First-principles data

Crystal & Space group & Method & r²SCAN adhesion energy per unit area on silver (001) [J m⁻²] & r2SCAN interface energy with Ag(001) [J m⁻²] & r2SCAN wetting ratio with Ag(001) \\
\hline
wurtzite ZnO & P63mc & r2SCAN & 0.91 & 1.20 & 0.45 \\